DFT results

crystal & symmetry & theory & elongation of the crystal's equilibrium form & flatness of the Wulff construction & largest {hkl} Wulff area fraction [%] & average surface energy γ_avg of the Wulff particle [J m-2] & ΔE_f (5 nm particle) [eV/atom] & degree of sphericity of the equilibrium crystal habit \\
\hline
NdRh2Ge2 & I4/mmm, No. 139 & r2SCAN meta-GGA & 1 & 1.36 & 41.6 & 1.41 & -0.765 & 0.94 \\